r²SCAN gives YCuSi2 (P21/m) a formation energy relative to the convex hull of 50 meV per atom, a cohesive energy (E_coh) of 4.95 eV atom⁻¹, a N(EF) of 0.16 per eV per atom, a γ_bare of 1.52 mJ/(mol K²) and a calculated density of 5.14 g/cc. r²SCAN gives SrAu6In4 (P-6) a formation energy relative to the convex hull of 34 meV per atom, a cohesive energy (E_coh) of 3.30 eV atom⁻¹, a N(EF) of 0.40 per eV per atom, a γ_bare of 10.4 mJ/(mol K²), a calculated density of 11.82 g/cc and a formation energy with SOC of -0.404 eV atom⁻¹. r²SCAN gives Cu2Au5Zn5 (C2/m) a formation energy relative to the convex hull of 24 meV per atom, a cohesive energy (E_coh) of 2.86 eV atom⁻¹, a N(EF) of 0.24 per eV per atom, a γ_bare of 7.0 mJ/(mol K²), a calculated density of 13.29 g/cc and a formation energy with SOC of -0.183 eV atom⁻¹. r²SCAN gives VMo2Ge (P42/mmc) a formation energy relative to the convex hull of 25 meV per atom, a cohesive energy (E_coh) of 5.22 eV atom⁻¹, a N(EF) of 0.49 per eV per atom, a γ_bare of 4.60 mJ/(mol K²) and a calculated density of 9.04 g/cc. r²SCAN predicts that Sc4InN2S (P-6m2) has a formation energy relative to the convex hull of 40 meV per atom, a cohesive energy (E_coh) of 5.60 eV atom⁻¹, a N(EF) of 0.45 per eV per atom, a γ_bare of 8.56 mJ/(mol K²) and a calculated density of 4.66 g/cc. r²SCAN gives SrNb4O6 (P4/mmm) an isochoric molar heat capacity at 50 K of 37 J/(mol K), an isochoric molar heat capacity at 100 K of 99 J/(mol K), an isochoric molar heat capacity at 200 K of 182 J/(mol K), an isochoric molar heat capacity at 298 K of 221 J/(mol K), an isochoric molar heat capacity at 600 K of 258 J/(mol K) and an isochoric molar heat capacity at 1000 K of 268 J/(mol K). r²SCAN predicts that Zr4NbAl3 (C2/m) has a formation energy relative to the convex hull of 80 meV per atom, a cohesive energy (E_coh) of 5.36 eV atom⁻¹, a N(EF) of 0.77 per eV per atom, a γ_bare of 14.48 mJ/(mol K²) and a calculated density of 5.62 g/cc. PBEsol+DMFT gives CrB-type vanadium monoboride (VB) (-1.2% equibiaxial strain in (100)) a Sommerfeld constant of 1.756 mJ/(mol K²). r2SCAN+rVV10 predicts that BiGe2Te4 (Cmcm) has a formation energy relative to the convex hull of 127 meV per atom, a cohesive energy (E_coh) of 2.98 eV atom⁻¹, a N(EF) of 0.56 per eV per atom, a γ_bare of 9.31 mJ/(mol K²), a calculated density of 7.09 g/cc and a formation energy with SOC of -0.008 eV atom⁻¹. r²SCAN predicts that CaFe2In9 (P6/mmm) has a formation energy relative to the convex hull of 118 meV per atom, a cohesive energy (E_coh) of 2.78 eV atom⁻¹, a N(EF) of 0.34 per eV per atom, a γ_bare of 9.7 mJ/(mol K²) and a calculated density of 6.97 g/cc. PBEsol+DMFT predicts that LaMnSiN (P4/nmm) (-3.6% [001] uniaxial strain) has a Sommerfeld constant of 28.424 mJ/(mol K²). r²SCAN predicts that Mg3Rh3Sn (R-3m) has a formation energy relative to the convex hull of 7 meV per atom, a cohesive energy (E_coh) of 4.11 eV atom⁻¹, a N(EF) of 0.15 per eV per atom, a γ_bare of 2.45 mJ/(mol K²), a calculated density of 6.97 g/cc and a formation energy with SOC of -0.576 eV atom⁻¹.